crystal & space group & system & functional & remark & result \\
\hline
zircon-type HfSiO$_{4}$ & - & $\mathrm{V_{Hf}}$–$\mathrm{F_{O}}$ & PBE0 & - & E$_{b}$ (($\mathrm{F_{O}}$-$\mathrm{V_{Hf}}$) (q = -1) formed from $\mathrm{F_{O}}$ (q = +1) + $\mathrm{V_{Hf}}$ (q = -2), energy cost of separating the pair) 2.07 eV \\
α-Al2O3 & R-3c & Hf on Al's site next to Zn on Al's site & r²SCAN & - & E$_{b}$ (($\mathrm{Hf_{Al}}$-$\mathrm{Zn_{Al}}$) (q = +2) formed from $\mathrm{Hf_{Al}}$ (q = +1) + $\mathrm{Zn_{Al}}$ (q = +1), energy cost of separating the pair) -0.31 eV; E$_{b}$ (($\mathrm{Hf_{Al}}$-$\mathrm{Zn_{Al}}$) (q = +1) formed from $\mathrm{Hf_{Al}}$ (q = +1) + $\mathrm{Zn_{Al}}$ (q = 0), energy cost of separating the pair) 0.17 eV; E$_{b}$ (($\mathrm{Hf_{Al}}$-$\mathrm{Zn_{Al}}$) (q = 0) formed from $\mathrm{Hf_{Al}}$ (q = +1) + $\mathrm{Zn_{Al}}$ (q = -1), energy cost of separating the pair) 0.77 eV; E$_{b}$ (($\mathrm{Hf_{Al}}$-$\mathrm{Zn_{Al}}$) (q = -1) formed from $\mathrm{Hf_{Al}}$ (q = 0) + $\mathrm{Zn_{Al}}$ (q = -1), energy cost of separating the pair) 0.22 eV \\
ordered Hf$_{0.5}$Zr$_{0.5}$O$_{2}$ & Pc & $\mathrm{W_{Hf}}$–$\mathrm{Ga_{Hf}}$, an ordered alloy & PBE0 & some electrons of Ga_Hf–W_Hf(-7) may be the host's own; Ga_Hf–W_Hf(-7) may not be converged; the host may rearrange around Ga_Hf–W_Hf(-7); some electrons of Ga_Hf(-3) may be the host's own; the host may rearrange around Ga_Hf(-3); some electrons of W_Hf(-4) may be the host's own; a level of Ga_Hf–W_Hf may be missing & E$_{b}$ (($\mathrm{Ga_{Hf}}$-$\mathrm{W_{Hf}}$) (q = -7) formed from $\mathrm{Ga_{Hf}}$ (q = -3) + $\mathrm{W_{Hf}}$ (q = -4), energy cost of separating the pair) -0.49 eV \\
hexagonal La2O3 & P-3m1 & N on O's site next to Zr on La's site & PBE0 & the host may rearrange around N_O–Zr_La(+5); N_O–Zr_La(+5) may not be converged; N_O(+4) may not be converged & E$_{b}$ (($\mathrm{N_{O}}$-$\mathrm{Zr_{La}}$) (q = +5) formed from $\mathrm{N_{O}}$ (q = +4) + $\mathrm{Zr_{La}}$ (q = +1), energy cost of separating the pair) 0.45 eV \\
Si-I & - & $\mathrm{Zn_{Si}}$–$\mathrm{B_{Si}}$ & HSE06 & - & E$_{b}$ (($\mathrm{B_{Si}}$-$\mathrm{Zn_{Si}}$) (q = 0) formed from $\mathrm{B_{Si}}$ (q = -1) + $\mathrm{Zn_{Si}}$ (q = +1), energy cost of separating the pair) 0.47 eV; E$_{b}$ (($\mathrm{B_{Si}}$-$\mathrm{Zn_{Si}}$) (q = -1) formed from $\mathrm{B_{Si}}$ (q = -1) + $\mathrm{Zn_{Si}}$ (q = 0), energy cost of separating the pair) 0.25 eV; E$_{b}$ (($\mathrm{B_{Si}}$-$\mathrm{Zn_{Si}}$) (q = -2) formed from $\mathrm{B_{Si}}$ (q = -1) + $\mathrm{Zn_{Si}}$ (q = -1), energy cost of separating the pair) -0.25 eV \\
monoclinic ZrO2 & P21/c & Ga on Zr's site next to Mg on Zr's site & PBE0 & the host may rearrange around Ga_Zr–Mg_Zr(-1) & E$_{b}$ (($\mathrm{Ga_{Zr}}$-$\mathrm{Mg_{Zr}}$) (q = -1) formed from $\mathrm{Ga_{Zr}}$ (q = -1) + $\mathrm{Mg_{Zr}}$ (q = 0), energy cost of separating the pair) 0.87 eV \\
2H-AlN & - & $\mathrm{Si_{Al}}$–$\mathrm{Ge_{Al}}$ & HSE06 & - & E$_{b}$ (Fermi level at the valence band maximum, energy cost of separating the pair) -0.58 eV; E$_{b}$ (Fermi level in the middle of the gap, energy cost of separating the pair) -0.58 eV; E$_{b}$ (Fermi level at the conduction band minimum, energy cost of separating the pair) 1.13 eV; E$_{b}$ (neutral pair from neutral constituents, energy cost of separating the pair) 2.10 eV \\
monoclinic Ga$_{2}$O$_{3}$ & - & $\mathrm{V_{Ga}}$–$\mathrm{N_{O}}$ & PBE0 & N_O–v_Ga can rearrange into a lower defect; v_Ga(+1) can rearrange into a lower defect; the host may rearrange around v_Ga(+1); v_Ga can rearrange into a lower defect & E$_{b}$ (($\mathrm{N_{O}}$-$\mathrm{V_{Ga}}$) (q = +4) formed from $\mathrm{N_{O}}$ (q = +3) + $\mathrm{V_{Ga}}$ (q = +1), energy cost of separating the pair) 6.85 eV; E$_{b}$ (($\mathrm{N_{O}}$-$\mathrm{V_{Ga}}$) (q = +3) formed from $\mathrm{N_{O}}$ (q = +2) + $\mathrm{V_{Ga}}$ (q = +1), energy cost of separating the pair) 5.99 eV \\
sinoite (Si$_{2}$N$_{2}$O) & - & $\mathrm{N_{O}}$–$\mathrm{N_{O}}$ & HSE06 & - & E$_{b}$ (($\mathrm{N_{O}}$-$\mathrm{N_{O}}$) (q = +2) formed from $\mathrm{N_{O}}$ (q = +1) + $\mathrm{N_{O}}$ (q = +1), energy cost of separating the pair) 2.13 eV; E$_{b}$ (($\mathrm{N_{O}}$-$\mathrm{N_{O}}$) (q = +1) formed from $\mathrm{N_{O}}$ (q = 0) + $\mathrm{N_{O}}$ (q = +1), energy cost of separating the pair) 2.18 eV; E$_{b}$ (($\mathrm{N_{O}}$-$\mathrm{N_{O}}$) (q = 0) formed from $\mathrm{N_{O}}$ (q = 0) + $\mathrm{N_{O}}$ (q = 0), energy cost of separating the pair) 0.68 eV; E$_{b}$ (($\mathrm{N_{O}}$-$\mathrm{N_{O}}$) (q = -2) formed from $\mathrm{N_{O}}$ (q = -1) + $\mathrm{N_{O}}$ (q = -1), energy cost of separating the pair) -0.52 eV \\
cubic Sc2O3 & Ia-3 & Zr on Sc's site next to a vacancy of Sc & HSE06 & the host may rearrange around Zr_Sc–v_Sc(+2); the host may rearrange around v_Sc(+1) & E$_{b}$ (($\mathrm{Zr_{Sc}}$-$\mathrm{V_{Sc}}$) (q = +2) formed from $\mathrm{Zr_{Sc}}$ (q = +1) + $\mathrm{V_{Sc}}$ (q = +1), energy cost of separating the pair) 0.17 eV \\
zinc-blende GaAs & - & $\mathrm{V_{As}}$–$\mathrm{Cu_{Ga}}$ & HSE06 & v_As can rearrange into a lower defect & E$_{b}$ (Fermi level at the valence band maximum, energy cost of separating the pair) 1.50 eV; E$_{b}$ (Fermi level in the middle of the gap, energy cost of separating the pair) 1.27 eV; E$_{b}$ (neutral pair from neutral constituents, energy cost of separating the pair) 1.84 eV \\
4H-SiC & - & $\mathrm{Si_{C}}$–$\mathrm{N_{C}}$ & HSE06 & - & E$_{b}$ (Fermi level at the valence band maximum, energy cost of separating the pair) -0.26 eV; E$_{b}$ (Fermi level in the middle of the gap, energy cost of separating the pair) 0.04 eV; E$_{b}$ (Fermi level at the conduction band minimum, energy cost of separating the pair) 0.11 eV; E$_{b}$ (neutral pair from neutral constituents, energy cost of separating the pair) 0.04 eV \\
β-Si$_{3}$N$_{4}$ & - & $\mathrm{O_{i}}$–$\mathrm{O_{N}}$ & HSE06 & the host may rearrange around O_N(-1); the host may rearrange around O_i(-2) & E$_{b}$ (($\mathrm{O_{N}}$-$\mathrm{O_{i}}$) (q = -3) formed from $\mathrm{O_{N}}$ (q = -1) + $\mathrm{O_{i}}$ (q = -2), energy cost of separating the pair) 0.16 eV \\
quartz (SiO$_{2}$) & P3$_{2}$21 & $\mathrm{Li_{i}}$–$\mathrm{Ga_{Si}}$ & PBE0 & Ga_Si–Li_i can rearrange into a lower defect & E$_{b}$ (($\mathrm{Ga_{Si}}$-$\mathrm{Li_{i}}$) (q = +1) formed from $\mathrm{Ga_{Si}}$ (q = 0) + $\mathrm{Li_{i}}$ (q = +1), energy cost of separating the pair) 0.37 eV; E$_{b}$ (($\mathrm{Ga_{Si}}$-$\mathrm{Li_{i}}$) (q = 0) formed from $\mathrm{Ga_{Si}}$ (q = -1) + $\mathrm{Li_{i}}$ (q = +1), energy cost of separating the pair) 1.39 eV \\
CaF$_{2}$ & Fm$\bar{3}$m & $\mathrm{Y_{Ca}}$–$\mathrm{Y_{Ca}}$ & PBE0 & the host may rearrange around Y_Ca–Y_Ca(0); the host may rearrange around Y_Ca(-1) & E$_{b}$ (($\mathrm{Y_{Ca}}$-$\mathrm{Y_{Ca}}$) (q = 0) formed from $\mathrm{Y_{Ca}}$ (q = -1) + $\mathrm{Y_{Ca}}$ (q = +1), energy cost of separating the pair) 0.96 eV \\
zircon-type ZrSiO$_{4}$ & - & $\mathrm{La_{Zr}}$–$\mathrm{F_{O}}$ & PBE0 & F_O–La_Zr(-2) has rearranged away from the named sites; the host may rearrange around F_O–La_Zr(-2); the host may rearrange around F_O(-1) & E$_{b}$ (($\mathrm{F_{O}}$-$\mathrm{La_{Zr}}$) (q = -2) formed from $\mathrm{F_{O}}$ (q = -1) + $\mathrm{La_{Zr}}$ (q = -1), energy cost of separating the pair) 0.02 eV \\
c-BAs & - & $\mathrm{Si_{B}}$–$\mathrm{C_{As}}$ & HSE06 & - & E$_{b}$ (($\mathrm{C_{As}}$-$\mathrm{Si_{B}}$) (q = 0) formed from $\mathrm{C_{As}}$ (q = -1) + $\mathrm{Si_{B}}$ (q = +1), energy cost of separating the pair) 1.61 eV \\
zinc-blende Si$_{0.5}$Ge$_{0.5}$ & F$\bar{4}$3m & $\mathrm{P_{Si}}$–$\mathrm{P_{Ge}}$, an ordered alloy & HSE06 & P_Ge–P_Si(+2) can rearrange into a lower defect; P_Ge–P_Si can rearrange into a lower defect; P_Si(+1) can rearrange into a lower defect & E$_{b}$ (($\mathrm{P_{Ge}}$-$\mathrm{P_{Si}}$) (q = +2) formed from $\mathrm{P_{Ge}}$ (q = +1) + $\mathrm{P_{Si}}$ (q = +1), energy cost of separating the pair) -0.80 eV \\
h-BN & P6$_{3}$/mmc & $\mathrm{C_{B}}$–$\mathrm{Al_{B}}$ & PBE0 & some electrons of Al_B–C_B(-2) may be the host's own; the host may rearrange around Al_B–C_B(-2); some electrons of Al_B(-2) may be the host's own & E$_{b}$ (($\mathrm{Al_{B}}$-$\mathrm{C_{B}}$) (q = -2) formed from $\mathrm{Al_{B}}$ (q = -2) + $\mathrm{C_{B}}$ (q = 0), energy cost of separating the pair) 0.28 eV \\
sphalerite (ZnS) & - & $\mathrm{Al_{Zn}}$–$\mathrm{Al_{Zn}}$ & HSE06 & - & E$_{b}$ (($\mathrm{Al_{Zn}}$-$\mathrm{Al_{Zn}}$) (q = +2) formed from $\mathrm{Al_{Zn}}$ (q = +1) + $\mathrm{Al_{Zn}}$ (q = +1), energy cost of separating the pair) -0.48 eV; E$_{b}$ (($\mathrm{Al_{Zn}}$-$\mathrm{Al_{Zn}}$) (q = 0) formed from $\mathrm{Al_{Zn}}$ (q = +1) + $\mathrm{Al_{Zn}}$ (q = +1) + 2 e⁻, energy cost of separating the pair) 0.24 eV \\
zinc-blende GaP & - & $\mathrm{S_{P}}$–$\mathrm{O_{P}}$ & r²SCAN & the host may rearrange around O_P–S_P(0) & E$_{b}$ (($\mathrm{O_{P}}$-$\mathrm{S_{P}}$) (q = 0) formed from $\mathrm{O_{P}}$ (q = -1) + $\mathrm{S_{P}}$ (q = +1), energy cost of separating the pair) 0.96 eV \\
monoclinic HfO$_{2}$ & - & $\mathrm{Ti_{Hf}}$–$\mathrm{Mg_{Hf}}$ & HSE06 & - & E$_{b}$ (($\mathrm{Mg_{Hf}}$-$\mathrm{Ti_{Hf}}$) (q = 0) formed from $\mathrm{Mg_{Hf}}$ (q = 0) + $\mathrm{Ti_{Hf}}$ (q = 0), energy cost of separating the pair) 0.38 eV; E$_{b}$ (($\mathrm{Mg_{Hf}}$-$\mathrm{Ti_{Hf}}$) (q = -2) formed from $\mathrm{Mg_{Hf}}$ (q = -2) + $\mathrm{Ti_{Hf}}$ (q = 0), energy cost of separating the pair) 0.26 eV; E$_{b}$ (($\mathrm{Mg_{Hf}}$-$\mathrm{Ti_{Hf}}$) (q = -3) formed from $\mathrm{Mg_{Hf}}$ (q = -2) + $\mathrm{Ti_{Hf}}$ (q = -1), energy cost of separating the pair) -0.36 eV \\
rutile TiO$_{2}$ & - & $\mathrm{H_{i}}$–$\mathrm{H_{i}}$ & HSE06 & sensitive to the host's soft mode & E$_{b}$ (($\mathrm{H_{i}}$-$\mathrm{H_{i}}$) (q = +2) formed from $\mathrm{H_{i}}$ (q = +1) + $\mathrm{H_{i}}$ (q = +1), energy cost of separating the pair) 0.01 eV; E$_{b}$ (($\mathrm{H_{i}}$-$\mathrm{H_{i}}$) (q = 0) formed from $\mathrm{H_{i}}$ (q = 0) + $\mathrm{H_{i}}$ (q = 0), energy cost of separating the pair) 0.03 eV \\
InGaZnO$_{4}$ & P2/m & $\mathrm{V_{O}}$–$\mathrm{V_{In}}$, an ordered alloy & HSE06 & the host may rearrange around v_In(0) & E$_{b}$ (neutral pair from neutral constituents, energy cost of separating the pair) 4.54 eV \\